Simulation summary

crystal  space group  theory  result
TiRuRh<sub>2</sub>  P4/mmm  LDA  volume of the unit cell 53.80 Å³; number of formula units Z 1; volume per atom 13.45 Å³
Pb<sub>2</sub>MgReO<sub>6</sub>  Fm-3m  r2SCAN  conventional cell volume 502.0 Å³; number of atoms in the cell 40; volume per atom 12.55 Å³
In<sub>3</sub>CrZr<sub>3</sub>S<sub>8</sub>  P2<sub>1</sub>/m  r2SCAN  volume of the unit cell (30 atoms) 716.1 Å³
IrAgCuIn  Pmmm  AM05  cell volume 61.28 Å³; number of formula units Z 1; volume per atom 15.32 Å³